Computed values

La2Y5Sc2 (P-1) / DFT-r2SCAN / fractional change in magnetic moment per fractional change in volume: 2.48 / B: 34.6 GPa
hexagonal Tm8CoIn3 (P63mc) / DFT-r2SCAN (remark: 4f moments left out) / fractional change in magnetic moment per fractional change in volume: 9.96 / B: 59.2 GPa
monoclinic Ag3(O2)F2 (C2/m) / DFT-r2SCAN / fractional change in magnetic moment per fractional change in volume: 0.51 / B: 49.6 GPa
Sr3Cu2Ga4 (C2/m) / DFT-r2SCAN / fractional change in magnetic moment per fractional change in volume: -3.28 / B: 43.5 GPa
orthorhombic V4Ni2P3 (Amm2) / DFT-r2SCAN / fractional change in magnetic moment per fractional change in volume: 5.22 / B: 190 GPa
monoclinic ZrTiPd2 (P21/m) / DFT-r2SCAN / fractional change in magnetic moment per fractional change in volume: 1.77 / B: 140 GPa
orthorhombic Mn3B (Cmcm) / DFT-r2SCAN / fractional change in magnetic moment per fractional change in volume: 1.36 / B: 112 GPa
orthorhombic CaIrCu (Imma) / DFT-r2SCAN / fractional change in magnetic moment per fractional change in volume: 3.42 / B: 119 GPa
L21 Rh2MnPb / DFT-r2SCAN / fractional change in magnetic moment per fractional change in volume: 0.25 / B: 166 GPa
rhombohedral CaY (R-3m) / DFT-r2SCAN / fractional change in magnetic moment per fractional change in volume: -0.38 / B: 27.8 GPa
Sc2MnPd5 (Pbam) / DFT-r2SCAN / fractional change in magnetic moment per fractional change in volume: 0.17 / B: 144 GPa
tetragonal Ba2Ca4Bi3F2 (I4/mmm) / r2SCAN+rVV10 / fractional change in magnetic moment per fractional change in volume: 0.88 / B: 39.6 GPa
orthorhombic Ag2V3SeS6 (Amm2) / DFT-r2SCAN / fractional change in magnetic moment per fractional change in volume: 5.72 / B: 64.9 GPa
tetragonal Y2NbMnSi2 (P-4m2) / DFT-r2SCAN / fractional change in magnetic moment per fractional change in volume: 0.80 / B: 93.3 GPa
MnNiZn (Imm2) / DFT-r2SCAN / fractional change in magnetic moment per fractional change in volume: 0.49 / B: 130 GPa
tetragonal Bi14WO24 (I4/m) / DFT-r2SCAN / fractional change in magnetic moment per fractional change in volume: 0.87 / B: 52.6 GPa
tetragonal La2Rh4InSb3 (P-4m2) / DFT-r2SCAN / fractional change in magnetic moment per fractional change in volume: 2.62 / B: 121 GPa
rhombohedral TiBe3 (R-3m) / DFT-r2SCAN / fractional change in magnetic moment per fractional change in volume: 0.82 / B: 129 GPa
orthorhombic Hf2Ni3Rh3 (Pmmm) / DFT-r2SCAN / fractional change in magnetic moment per fractional change in volume: 1.45 / B: 211 GPa
hexagonal Y8Pt (P-62m) / DFT-r2SCAN / fractional change in magnetic moment per fractional change in volume: 2.92 / B: 46.1 GPa
Y2PtSi2 (C2/m) / DFT-r2SCAN / fractional change in magnetic moment per fractional change in volume: -1.63 / B: 110 GPa